DFT results

When lithium tin chloride (LiSn$_3$Cl$_7$) [#20] is calculated with r2SCAN+rVV10, the mean Li Bader volume is 3.7 Å3, the mean Sn Bader volume is 24.5 Å3 and the mean Cl Bader volume is 32.1 Å3.
We ran DFT-r2SCAN on Ti3Ru2Zn [P4/mmm] and found that its ε$_1$ at 633 nm is 6.3 and its Im(ε) at 633 nm is 31.